Calculated properties

| Compound | Space group | Theory | Result |
|---|---|---|---|
| monoclinic Sn2PbGeSeTe3 | Pm | PET-MAD-S 1.6 (machine-learned potential) | unit cell volume (Z = 2) 507.8 Å³ |
| orthorhombic Mg3Rh2Cu3 | Pmmm | r²SCAN | unit cell volume 112.0 Å³; number of formula units Z 1 |
| rhombohedral SrBi2HfO6 | R3 | GGA-PBEsol | unit cell volume (hexagonal axes, Z = 3) 462.9 Å³ |
| trigonal GeSi3O8 | P321 | GGA-PBEsol | unit cell volume 391.9 Å³; number of atoms in the cell 24 |
| orthorhombic CdZn2S2Se | Imm2 | GGA-PBE | unit cell volume (Z = 2) 276.4 Å³ |
| RbC8 | P6/mmm | LDA | unit cell volume 116.1 Å³; number of atoms in the cell 9; volume per atom 12.90 Å³ |
| trigonal InAl2Bi3 | P3m1 | r2SCAN+rVV10 | unit cell volume 156.5 Å³; number of formula units Z 1 |
| Cs3Tl3GeBr8 | R-3m | r2SCAN+rVV10 | unit cell volume (hexagonal axes) 1890 Å³; number of formula units Z 3 |
| tetragonal HgCd3In8Se16 | P-42m | r2SCAN+rVV10 | unit cell volume 800.2 Å³; number of atoms in the cell 28 |
| monoclinic zirconia | C2/m | r²SCAN | unit cell volume 268.3 Å³; number of formula units Z 6 |
| Sb7Te13 | P-3m1 | rev-vdW-DF2 | unit cell volume 652.4 Å³; number of formula units Z 1; volume per atom 32.62 Å³ |
| 2H delafossite AuAlO2 | - | optB88-vdW | unit cell volume 91.51 Å³; number of formula units Z 2 |
| rhombohedral LiSnS2 | R-3m | r2SCAN+rVV10 | unit cell volume (hexagonal axes, 12 atoms) 229.7 Å³ |
| trigonal ZrCo2P2 | P-3m1 | r²SCAN | unit cell volume (Z = 1) 69.55 Å³ |
| C3H3N7O3 | P-1 | r2SCAN+rVV10 | unit cell volume (Z = 2) 333.1 Å³ |
| monoclinic Ba2LaUO6 | P21/c | r²SCAN | unit cell volume (20 atoms) 352.0 Å³; volume per atom 17.60 Å³ |
| monoclinic Na3SrNiBi5 | P21/m | r2SCAN+rVV10 | unit cell volume 548.2 Å³; number of atoms in the cell 20; volume per atom 27.41 Å³ |
| monoclinic Ca2MnSbO6 | P21/m | r²SCAN | unit cell volume (Z = 2) 234.8 Å³ |
| rhombohedral Mn2Cr3FeO8 | R-3m | PBE+U | unit cell volume (hexagonal axes) 477.1 Å³; number of formula units Z 3; volume per atom 11.36 Å³ |
| FeCuSi4 | R-3m | PET-OMat-S (machine-learned potential) | unit cell volume (hexagonal axes, Z = 3) 244.2 Å³ |
| hexagonal Li3Sb | P63/mmc | GGA-PBE | unit cell volume 157.9 Å³; number of atoms in the cell 8 |
| hexagonal Nd3MnSi5 | P-62m | r²SCAN | unit cell volume 186.3 Å³; number of atoms in the cell 9 |
| cubic HfSn3C4 | P-43m | GGA-PBE | unit cell volume 131.1 Å³; number of formula units Z 1 |
| C14H14N4O6 | P-1 | rVV10 | unit cell volume 334.6 Å³; number of atoms in the cell 38 |